DFT results

With PET-OMAD-S (machine-learned potential), we obtain for SrPtAl (space group P-62m) a minimum optical phonon frequency ω_min at the Γ point (imaginary modes negative) of 63.64 cm-1.
With r2SCAN meta-GGA, we obtain for Y4FeRuNi2 (space group I4/mmm, No. 139) (-1.5% (110) biaxial strain) a minimum optical phonon frequency ω_min at the Γ point (imaginary modes negative) of 86.90 cm-1.
Calculations on Cd4MgTe5 (space group R3m, No. 160) with PET-MAD-S 1.6+D3(BJ) (machine-learned potential) yield a minimum optical phonon frequency ω_min at the Γ point (imaginary modes negative) of 19.05 cm-1, a Tr(κ_L)/3 at room temperature of 3.837 W/(m K), a phonon thermal conductivity perpendicular to the c-axis at room temperature of 4.043 W/(m K) and a Tr(κ_L)/3 at room temperature with zero isotopic mass variance of 3.905 W/(m K).
Calculations on Sc2InAlN4 (space group C2/m) (-2.4% uniaxial strain along [100]) with DFT (PBEsol) yield a minimum optical phonon frequency ω_min at the Γ point (imaginary modes negative) of 161.3 cm-1.
Calculations on Cr6O (space group P-31m, No. 162) with DFT-LDA yield a minimum optical phonon frequency ω_min at the Γ point (imaginary modes negative) of 113.0 cm-1.
Calculations on Li2Cu2SeTe (space group P-6m2, No. 187) with DFT (PBEsol) yield a minimum optical phonon frequency ω_min at the Γ point (imaginary modes negative) of -83.76 cm-1.
Calculations on WZnAl2 (space group I-4m2, No. 119) (-1% (001) biaxial strain) with DFT (PBEsol) yield a minimum optical phonon frequency ω_min at the Γ point (imaginary modes negative) of 135.3 cm-1.
With r2SCAN+D3(BJ), we obtain for SnZnSe2 (space group R3m) a minimum optical phonon frequency ω_min at the Γ point (imaginary modes negative) of 36.81 cm-1.
Calculations on YScIn2N4 (space group P4mm, No. 99) with r2SCAN meta-GGA yield a minimum optical phonon frequency ω_min at the Γ point (imaginary modes negative) of 103.5 cm-1.
Calculations on SrAu2Sn2 (space group P2_1/m, No. 11) with PET-OMat-S (machine-learned potential) yield a minimum optical phonon frequency ω_min at the Γ point (imaginary modes negative) of 25.24 cm-1.
With DFT (PBEsol), we obtain for NbPS (space group Immm, No. 71) a minimum optical phonon frequency ω_min at the Γ point (imaginary modes negative) of 98.74 cm-1.
Calculations on LiSrAs (space group P4/nmm) with DFT (PBEsol) yield a minimum optical phonon frequency ω_min at the Γ point (imaginary modes negative) of 90.94 cm-1.
Calculations on Ba3Sb2O8 (space group R-3m, No. 166) (+1.2% (0001) biaxial strain) with HSE06 hybrid DFT yield a minimum optical phonon frequency ω_min at the Γ point (imaginary modes negative) of -57.81 cm-1.
With DFT (PBEsol), we obtain for YGaCO (space group P6_3mc, No. 186) a minimum optical phonon frequency ω_min at the Γ point (imaginary modes negative) of 82.64 cm-1, a ⟨ε_∞⟩ of 7.854, a mean long-wavelength refractive index of 2.803 and an extraordinary minus ordinary refractive index of -0.352.
Calculations on Mg3Cd2HgTe6 (space group P3m1, No. 156) with DFT (PBEsol) yield a minimum optical phonon frequency ω_min at the Γ point (imaginary modes negative) of 16.65 cm-1.
With r2SCAN meta-GGA, we obtain for ThCdNAs (space group R-3m, No. 166) (uniaxial [11-20] strain of +1.5%, laterally clamped) a minimum optical phonon frequency ω_min at the Γ point (imaginary modes negative) of 59.44 cm-1.
With HSE06+D3, we obtain for CSe2 (space group Cmce, No. 64) (at 6 gigapascals) (remark: doubtful: two programs disagree under rVV10) a minimum optical phonon frequency ω_min at the Γ point (imaginary modes negative) of 56.74 cm-1.
With MACE-MPA-0 (machine-learned potential), we obtain for Pt4TiGa3Ge4 (space group P-43m, No. 215) a minimum optical phonon frequency ω_min at the Γ point (imaginary modes negative) of 66.10 cm-1.
Calculations on BaSrFe2C6 (space group Fm-3m, No. 225) (in the BaSrFe2O6 lattice) with HSE06 hybrid DFT (remark: doubtful) yield a minimum optical phonon frequency ω_min at the Γ point (imaginary modes negative) of -46.49 cm-1.
With r2SCAN meta-GGA, we obtain for Mo2Pb3Sb (space group Fmm2, No. 42) (in the Mo2Sn3Sb lattice) a minimum optical phonon frequency ω_min at the Γ point (imaginary modes negative) of 77.96 cm-1.
Calculations on BaRhAsO6 (space group P312, No. 149) with r2SCAN meta-GGA yield a minimum optical phonon frequency ω_min at the Γ point (imaginary modes negative) of 90.84 cm-1.
Calculations on In5PAsSb3 (space group Imm2) with r2SCAN meta-GGA yield a minimum optical phonon frequency ω_min at the Γ point (imaginary modes negative) of 35.91 cm-1, a Tr(κ_L)/3 at room temperature of 9.374 W/(m K) and a Tr(κ_L)/3 at room temperature with zero isotopic mass variance of 9.404 W/(m K).
With PET-MAD-S 1.6 (machine-learned potential), we obtain for V3Ag4 (space group P6/mmm, No. 191) a minimum optical phonon frequency ω_min at the Γ point (imaginary modes negative) of 81.34 cm-1.
With DFT (PBEsol), we obtain for Pd2Ag2Al (space group I4/mmm, No. 139) (+4.5% [100]/[001] shear strain) a minimum optical phonon frequency ω_min at the Γ point (imaginary modes negative) of 81.09 cm-1.
With PET-OMAD-S (machine-learned potential), we obtain for Nb2Zr2C3 (space group R3m, No. 160) a minimum optical phonon frequency ω_min at the Γ point (imaginary modes negative) of 89.42 cm-1.
Calculations on GaAl6P7 (space group I-4m2, No. 119) with DFT (PBEsol) yield a minimum optical phonon frequency ω_min at the Γ point (imaginary modes negative) of 70.28 cm-1, a ⟨ε_∞⟩ of 8.610, a Tr(κ_L)/3 at room temperature of 41.66 W/(m K), a phonon thermal conductivity perpendicular to the c-axis at room temperature of 49.96 W/(m K), a Tr(κ_L)/3 at room temperature with zero isotopic mass variance of 42.06 W/(m K) and a mean long-wavelength refractive index of 2.934.
With PET-MAD-S 1.6+D3(BJ) (machine-learned potential), we obtain for AlAsSiS (space group P3m1, No. 156) a minimum optical phonon frequency ω_min at the Γ point (imaginary modes negative) of 89.57 cm-1, a Tr(κ_L)/3 at room temperature of 33.13 W/(m K), a phonon thermal conductivity perpendicular to the c-axis at room temperature of 47.53 W/(m K), a κ_L along the c axis at room temperature of 4.327 W/(m K) and a Tr(κ_L)/3 at room temperature with zero isotopic mass variance of 33.45 W/(m K).
Calculations on ZrWV2 (space group Fm-3m, No. 225) with DFT (PBEsol) yield a minimum optical phonon frequency ω_min at the Γ point (imaginary modes negative) of 163.0 cm-1, an electron-phonon coupling strength λ of 1.427 and an electron MFP at room temperature of 1.530 nm.
Calculations on TiNbAu (space group P4/nmm, No. 129) with HSE06 hybrid DFT yield a minimum optical phonon frequency ω_min at the Γ point (imaginary modes negative) of 87.91 cm-1.
Calculations on K2CsOI (space group P4/mmm, No. 123) with r2SCAN meta-GGA yield a minimum optical phonon frequency ω_min at the Γ point (imaginary modes negative) of 28.02 cm-1.
With r2SCAN meta-GGA, we obtain for BaCaS2 (space group R-3m, No. 166) (+1.6% (0001) biaxial strain) a minimum optical phonon frequency ω_min at the Γ point (imaginary modes negative) of 104.9 cm-1.
With MACE-MPA-0 (machine-learned potential), we obtain for Ni4MgSb (space group C2/m, No. 12) (in the Ni4ZnSb lattice) a minimum optical phonon frequency ω_min at the Γ point (imaginary modes negative) of -27.68 cm-1.